First-principles data

r2SCAN+U predicts that Mg2ScMoO6 (space group P1, No. 1) has a F_vib(50 K) of 71 meV/atom, a F_vib(100 K) of 70 meV/atom, a F_vib(200 K) of 64 meV/atom, a F_vib(298 K) of 51 meV/atom, a F_vib(600 K) of -25 meV/atom and a F_vib(1000 K) of -181 meV/atom. r2SCAN+rVV10 gives NbS2Br2 (space group P-1, No. 2) a F_vib(50 K) of 39 meV/atom, a F_vib(100 K) of 35 meV/atom, a F_vib(200 K) of 18 meV/atom, a F_vib(298 K) of -10 meV/atom, a F_vib(600 K) of -136 meV/atom and a F_vib(1000 K) of -360 meV/atom. r2SCAN meta-GGA gives B2 TiCo (space group Pm-3m, No. 221) a F_vib(50 K) of 39 meV/atom, a F_vib(100 K) of 37 meV/atom, a F_vib(200 K) of 24 meV/atom, a F_vib(298 K) of 1 meV/atom, a F_vib(600 K) of -112 meV/atom and a F_vib(1000 K) of -321 meV/atom. r2SCAN+rVV10 predicts that MnIn2Se2S2 (space group C2) has a F_vib(50 K) of 30 meV/atom, a F_vib(100 K) of 25 meV/atom, a F_vib(298 K) of -29 meV/atom, a F_vib(600 K) of -171 meV/atom and a F_vib(1000 K) of -418 meV/atom. r2SCAN meta-GGA gives double perovskite K2NaAlH6 a F_vib(50 K) of 117 meV/atom, a F_vib(100 K) of 115 meV/atom, a F_vib(200 K) of 107 meV/atom, a F_vib(298 K) of 94 meV/atom, a F_vib(600 K) of 26 meV/atom and a F_vib(1000 K) of -112 meV/atom. r2SCAN meta-GGA predicts that Ca3Cu2O4Cl2 (space group I4/mmm, No. 139) has a F_vib(50 K) of 48 meV/atom, a F_vib(100 K) of 46 meV/atom, a F_vib(200 K) of 34 meV/atom, a F_vib(298 K) of 13 meV/atom, a F_vib(600 K) of -92 meV/atom and a F_vib(1000 K) of -289 meV/atom. r2SCAN+U gives La2ZnVO6 (space group P21/c, No. 14) a F_vib(50 K) of 56 meV/atom, a F_vib(100 K) of 54 meV/atom, a F_vib(200 K) of 43 meV/atom, a F_vib(298 K) of 24 meV/atom, a F_vib(600 K) of -73 meV/atom and a F_vib(1000 K) of -258 meV/atom. r2SCAN meta-GGA gives celsian (BaAl2Si2O8) a F_vib(50 K) of 90 meV/atom, a F_vib(100 K) of 88 meV/atom, a F_vib(200 K) of 80 meV/atom, a F_vib(298 K) of 65 meV/atom, a F_vib(600 K) of -10 meV/atom and a F_vib(1000 K) of -163 meV/atom.